First-principles data

We ran r2SCAN on Ni3Ti-type HfPt3 and found that its total magnetic moment per formula unit is 0.00 μ_B.
When Cs6Fe9O16 (R32) is calculated with r²SCAN+U (remark: the magnetic order is undecided), the magnetic moment is 4.00 μB/formula unit.
When (SOF3)(BF4) (R3m) is calculated with HSE06+D3, the total magnetic moment per formula unit is 0.00 μB.
We ran MS-B86bl on LuMn2Al5 (I4/mmm) and found that its magnetic moment is 0.00 μB per formula unit.
We ran HISS on RuCo3 (R-3m, #166) (remark: another spin order may be lower) and found that its total spin moment per formula unit is 7.05 μB.
We ran revTPSS on CaScBi (I4/mmm) (remark: the magnetic order is undecided) and found that its total magnetic moment is 0.7 μB/formula unit.
We ran r2SCAN on Be2Ni5Mn4Al2Ge5O24 (P1, #1) (remark: the magnetic order is undecided) and found that its magnetic moment per formula unit is 0.00 μB.
We ran r2SCAN on La2NbPt3Si4 (P-4m2, #115) and found that its magnetic moment per formula unit is 0.00 μB.
When USiO4 (I41/amd, #141) is calculated with PBEsol (remark: other calculations of this phase find no net moment), the net moment per formula unit is 2.00 μB.
We ran r2SCAN on MgCdZnO3 (Pna21, #33) and found that its magnetic moment is 0.00 μB/formula unit.
We ran PBE on SrY4In5 (P4/mmm, #123) and found that its net magnetisation is 0.00 μB per formula unit.
When Ta5Mn4Co (P4/mmm, #123) is calculated with PBEsol+SOC (remark: other calculations of this phase find no net moment), the magnetic moment is 1.50 μB per formula unit.
We ran vdW-DF3-opt2 on K3GdF6 (P21/c, #14) and found that its net magnetic moment is 7.0 μB/formula unit.
We ran BEEF-vdW on SrAuSi (P-6m2) and found that its net magnetisation is 0.00 μB per formula unit.
When huntite-type HoGa3(BO3)4 is calculated with r2SCAN (remark: 4f moments left out), the total magnetic moment per formula unit is 0.00 μB.
When Co2O(PO4) (Pnma, #62) is calculated with r²SCAN+U, the net magnetic moment is 0.00 μB/formula unit.
When FeRhO3 (R3c) is calculated with r²SCAN+U, the total magnetic moment is 0.00 μB/formula unit.
When LiPt2Al (I4/mmm, #139) is calculated with r²SCAN+rVV10, the net moment per formula unit is 0.00 μB.
When Ba2VN3 (Cmce, #64) is calculated with r2SCAN, the net magnetic moment is 0.00 μB per formula unit.
When PtPd3Co4 (I4/mmm, #139) is calculated with vdW-DF-cx (remark: another spin order may be lower), the total spin moment is 8.78 μB/formula unit.
We ran BEEF-vdW on orthorhombic GdScO3 and found that its net magnetic moment is 0.00 μB/formula unit.
When ErV2Ga4 (I4/mmm, #139) is calculated with PBE (remark: 4f moments left out), the magnetic moment per formula unit is 0.00 μB.
We ran r2SCAN on AlTiTaO6 (P42nm) and found that its total magnetic moment is 0.00 μB per formula unit.
We ran r2SCAN on NaBaAg (P-6m2) and found that its net magnetisation is 0.00 μB per formula unit.